According to r2SCAN, La₃Rh₄Si₄ (I-43m) has a DOS at EF of 0.89 per eV per atom.
At the r2SCAN level, Sc₂Rh₄Pt₂B (I4/mmm) shows a bare intraband plasma frequency ħω_p of 4.69 eV, a lowest principal unscreened plasma frequency of 4.55 eV, a lowest plasmon frequency of 20.70 eV, a solar absorptance of an opaque sample of 42 %, a visible light transmission (VLT) through a 10 nm film of 15 % and a hyperbolic bandwidth of 0.00 eV.
According to PBEsol, ZrTi₂N (Cmmm) (at the lattice parameters of ZrTi₂O) has an intrinsic resistivity at 300 K of 16 uOhm cm.
At the HSE06 level, Fe5Ir7 (Cmmm) (remark: not the ground state; doubtful) shows a volume per atom of 14 Å3/atom.
At the r2SCAN shifted to the HSE06 gap level, hafnium(IV) oxide (Pca2₁) shows a refractive index along the a axis at 589 nm of 2.10, a nb(589 nm) of 2.16 and an index of refraction along c at a wavelength of 589 nm of 2.11. In the lab, HfO2 (phase not stated) shows a refractive index of 1.95 (infrared).
At the r2SCAN level, La₃Au₄Si₂ (C2/m) shows a zz component of the Si electric-field-gradient tensor in its principal axis system of -1.05 ×10²¹ V/m² and a silicon electric field gradient (EFG) asymmetry parameter of 0.45.
According to HSE06, the (001) surface of NaAgF4 (I4/mcm) (ending in half a plane of Ag over 2 F, from the bulk band edges) has a VBM depth below vacuum of 10.3 eV.
At the r2SCAN level, Y₃Pd₈In (R3m) shows a real part of the dielectric constant at a wavelength of 633 nm of -1.2 and an absorptive part ε2 of the complex permittivity for 633 nm light of 24.